DFT results

## orthorhombic MgO$_{3}$Zn$_{2}$ (Imm2, #44), Zn-site vacancy (VZn)
r2SCAN with HSE06 band edges results
number of singly occupied orbitals in the -1 charge state: 1
number of singly occupied orbitals in the -2 charge state: 0.00

## iota-phase Ce$_{7}$O$_{12}$
r2SCAN meta-GGA results
shear modulus: 59 GPa
tensile modulus: 157 GPa

## rhombohedral Ce$_{2}$Ni$_{2}$Si$_{2}$Y (R$\bar{3}$m, #166)
r2SCAN meta-GGA results
colour parameter L*: 79
CIELAB a* (+ red, − green): 0.00
b* coordinate in CIELAB colour space: 6
colour coordinate C* (CIELAB): 6

## hexagonal B$_{3}$BiF$_{12}$ (P6$_{3}$/m, #176), H in an interstitial position ($\mathrm{H_{i}}$)
r2SCAN with HSE06 band edges results
zero-phonon line for hole capture in charge state 0: 5.18 eV
reorganization energy for hole capture by the q = 0 defect: 2.15 eV
average phonon energy for hole capture in charge state 0: 59 meV
classical barrier height E$_{b}$ for nonradiative h⁺ capture at q = 0: 1.06 eV
emission maximum assuming radiative hole capture by a center of charge 0: 3.03 eV
photoluminescence linewidth at room temperature for recombination of a valence-band hole with the defect in charge state 0: 0.93 eV